At the r2SCAN+D3(BJ) level, CuNbS3 [P21/m] shows a cell volume (Z = 2) of 164.5 Å³.
According to MACE-MPA-0 (machine-learned potential), Na6SbAsO8 [P23] has a cell volume (16 atoms) of 242.2 Å³.
At the EAM (force field) level, AlW3Mo4 [P2] shows a cell volume (8 atoms) of 128.2 Å³.
According to r2SCAN, HfGe2O6 [C2/c] has a cell volume (36 atoms) of 504.4 Å³.
At the r2SCAN level, YCuTe2 [Pnma] shows a cell volume (16 atoms) of 455.0 Å³.
According to r2SCAN, K4TlAgS4 [I222] has a cell volume (Z = 2) of 585.8 Å³.
At the TM level, Cu2InAlS2Se2 [P1] shows a cell volume of 167.9 Å³ and a number of formula units Z of 1.
At the PBEsol level, B1 ZrN shows a cell volume of 94.31 Å³, a number of formula units Z of 4 and a volume per atom of 11.79 Å³.
At the rev-vdW-DF2 level, Zr2S3Se [P3m1] shows a cell volume (6 atoms) of 140.5 Å³.
According to SevenNet-0+D3(BJ) (machine-learned potential), HfGe2SiO8 [C2/m] has a cell volume of 235.2 Å³ and a number of formula units Z of 2.
At the MACE-MPA-0 (machine-learned potential) level, Ni2AuGa [Fm-3m] shows a cell volume of 215.6 Å³, a number of atoms in the cell of 16 and a volume per atom of 13.48 Å³.
At the r2SCAN+U level, Sr2FeRhO6 [R-3] shows a cell volume (hexagonal axes) of 361.5 Å³ and a number of atoms in the cell of 30.
At the r2SCAN+rVV10 level, VOF2·H2O [Imm2] shows a cell volume (Z = 2) of 152.7 Å³ and a volume per atom of 10.91 Å³.
According to MACE-MPA-0 (machine-learned potential), Sc2Pd2Zn [C2/m] has a cell volume (Z = 2) of 184.9 Å³.
At the PBEsol level, Al4PAs2Sb [P-4m2] shows a cell volume of 189.3 Å³ and a number of formula units Z of 1.
According to PET-OMat-S (machine-learned potential), Nb3TiSi2Sn2 [P-6m2] has a cell volume of 309.3 Å³ and a number of atoms in the cell of 16.
According to r2SCAN, K4Zn2Sn12Ge9 [P42/mmc] has a cell volume of 1551 Å³, a number of formula units Z of 2 and a volume per atom of 28.73 Å³.
According to HSE06, MoAu5 [Amm2] (remark: doubtful) has a cell volume of 206.9 Å³ and a number of formula units Z of 2.
At the PBE level, ScCr5Sn2C2 [I4/mmm] shows a cell volume (Z = 2) of 273.5 Å³.
According to rev-vdW-DF2, MgO [Fm-3m] has a cell volume of 75.25 Å³ and a number of atoms in the cell of 8.
According to PBEsol, TiRu3Al2 [P-3m1] has a cell volume (Z = 1) of 81.21 Å³.
At the PBEsol level, NaPdCdGa2 [P4/nmm] shows a cell volume (10 atoms) of 206.0 Å³.
According to r2SCAN, Ru2Ga2Al [I4/mmm] has a cell volume of 136.9 Å³ and a number of formula units Z of 2.
According to PBEsol, Ta2SnSe4 [Imm2] has a cell volume (Z = 2) of 319.8 Å³.
According to PBEsol, LiAgH2 [R-3m] has a cell volume (hexagonal axes) of 121.5 Å³ and a number of atoms in the cell of 12.
At the r2SCAN+U level, La2MgMnO6 [Fm-3m] shows a cell volume (40 atoms) of 460.0 Å³ and a volume per atom of 11.50 Å³.
At the MACE-MPA-0+D3(BJ) (machine-learned potential) level, SiGe3O8 [C2] shows a cell volume (24 atoms) of 352.3 Å³.
At the PET-OMat-S (machine-learned potential) level, Al5Co2MnPtNi [Pm] shows a cell volume (Z = 1) of 125.0 Å³.
At the r2SCAN+rVV10 level, Na3ThCl7 [P63mc] shows a cell volume (22 atoms) of 550.7 Å³.
At the PBE level, Ga2PAs [Cm] shows a cell volume of 178.2 Å³ and a number of formula units Z of 2.
According to r2SCAN+rVV10, K2BaInAs2 [Pmc21] has a cell volume of 384.5 Å³ and a number of atoms in the cell of 12.
At the vdW-DF3-opt1 level, NbMoVCrC2 [P4mm] shows a cell volume of 68.20 Å³, a number of formula units Z of 1 and a volume per atom of 11.37 Å³.